Simulation summary

AlNiCu4 (P4/mmm) by DFT-HSE06 -> cell volume 72.37 Å³, number of atoms in the cell 6
rocksalt NbC (Fm-3m, #225) by AM05 -> cell volume V (8 atoms) 88.96 Å³
Li2PbAl (P4/mmm, #123) by PBE+D3 -> cell volume 73.22 Å³, number of atoms in the cell 4
Sr6Cu3N5 (P42mc, #105) by DFT-r2SCAN -> conventional cell volume 545.7 Å³, number of formula units Z 2
PrEuTiO4 (P21, #4) by r²SCAN+U -> cell volume V (28 atoms) 390.9 Å³, volume per atom 13.96 Å³
Cu2HgSnTe4 (I-42m, #121) by r²SCAN+D3(BJ)-ATM -> unit cell volume 477.4 Å³, number of formula units Z 2
Sn2GeSSe5 (Cm) by r²SCAN+rVV10 -> unit cell volume 446.7 Å³, number of formula units Z 2, volume per atom 24.82 Å³
Ir2S3 (Pbcn) by r²SCAN+rVV10 -> unit cell volume (Z = 4) 313.4 Å³
RbLiI2O6 (Pm, #6) by DFT-r2SCAN -> conventional cell volume 195.8 Å³, number of formula units Z 1
Sr4ZnSi3 (Pmm2) by DFT-r2SCAN -> volume of the unit cell (8 atoms) 230.4 Å³
Nb2AuAl3 (R-3m) by MACE-MPA-0 (machine-learned potential) -> unit-cell volume (hexagonal axes, 18 atoms) 294.3 Å³
Ti4GeC3 (P-43m, #215) by DFT-PBEsol -> conventional cell volume 119.7 Å³, number of atoms in the cell 8, volume per atom 14.96 Å³
Zr2Pt2Te2SSe5 (Pm, #6) by rev-vdW-DF2 -> volume of the unit cell 287.7 Å³, number of formula units Z 1
FrPtCl5F (Cm) by PET-MAD-S 1.6 (machine-learned potential) (remark: doubtful) -> cell volume 433.8 Å³, number of atoms in the cell 16
Sr4ZnCd (Cmmm, #65) by vdW-DF3-opt1 -> volume of the unit cell 436.2 Å³, number of atoms in the cell 12
Ti6InBi (Pm-3, #200) by PET-MAD-S 1.6 (machine-learned potential) -> cell volume V (Z = 1) 145.8 Å³
Pb4CdS5 (Immm, #71) by PET-OMat-S (machine-learned potential) -> conventional cell volume (20 atoms) 516.9 Å³
Mg2ScAg3 (P4/mmm, #123) by r²SCAN+D3(BJ)-ATM -> unit cell volume 110.5 Å³, number of formula units Z 1, volume per atom 18.41 Å³
TiMoAl2 (Amm2, #38) by SevenNet-l3i5 (machine-learned potential) -> unit cell volume 376.7 Å³, number of formula units Z 6
NbW3C4 (Fmm2, #42) by DFT-PBEsol -> unit cell volume (32 atoms) 336.7 Å³
FeCoNi2 (F-43m, #216) by EAM (force field) -> cell volume V (Z = 4) 180.9 Å³
Zn2HfTiO6 (R3) by DFT-PBEsol -> unit cell volume (hexagonal axes) 323.6 Å³, number of atoms in the cell 30
TiMo2 (Fd-3m, #227) by MACE-MPA-0 (machine-learned potential) -> unit cell volume (24 atoms) 400.4 Å³
Mg2TiSnO6 (R3) by DFT-r2SCAN -> unit cell volume (hexagonal axes) 318.6 Å³, number of atoms in the cell 30, volume per atom 10.62 Å³
Zn3V2O8 (P-1, #2) by Hartree-Fock -> unit cell volume (Z = 1) 167.7 Å³
Cd2STe (R3m) by Stillinger-Weber (force field) -> cell volume (hexagonal axes) 699.0 Å³, number of formula units Z 6
SrAl2PbO6 (P4/mmm, #123) by SevenNet-l3i5 (machine-learned potential) -> unit cell volume 112.3 Å³, number of formula units Z 1
GdBi2O4I (P4/mmm, #123) by DFT-r2SCAN -> volume of the unit cell (8 atoms) 150.3 Å³
Ni3Te2 (P21/m, #11) by r²SCAN+rVV10 -> cell volume V (Z = 2) 169.8 Å³
TaVWC3 (Imm2) by DFT-PBE -> cell volume V (Z = 2) 123.8 Å³
ZrSiO4 (F-43m, #216) by DFT-PBE (remark: doubtful) -> volume of the conventional unit cell 570.4 Å³, number of formula units Z 4, volume per atom 23.77 Å³
Zr2Ti5Ni2Al (P4/mbm, #127) by DFT-r2SCAN -> unit cell volume (20 atoms) 342.6 Å³